Formula  Space group  Case  Theory  Result
Zn2GeSe4  I-42m  -  r²SCAN  vibrational entropy (50 K) 34.3 J/(mol K); vibrational entropy (100 K) 94.5 J/(mol K); vibrational entropy (200 K) 189.7 J/(mol K); vibrational entropy (298 K) 253.4 J/(mol K); vibrational entropy (600 K) 371.7 J/(mol K); vibrational entropy (1000 K) 459.9 J/(mol K)
Sr2NiAu  Amm2  -  r²SCAN  energy above hull 86 meV/atom; cohesive energy 3.28 eV/atom; states at Fermi level 0.47 per eV per atom; unenhanced Sommerfeld coefficient 4.40 mJ/(mol K²); density 6.46 g/cm³; formation energy with spin-orbit coupling -0.371 eV/atom
TiCo2Sn  P4/mmm  +1% biaxial strain in the (001) plane  PBEsol+DMFT  electronic heat capacity coefficient γ 29.776 mJ/(mol K²)
ZrVP  Pnma  -  r²SCAN  energy above hull 0.0 meV/atom; cohesive energy 5.80 eV/atom; states at Fermi level 0.44 per eV per atom; unenhanced Sommerfeld coefficient 3.12 mJ/(mol K²); density 6.27 g/cm³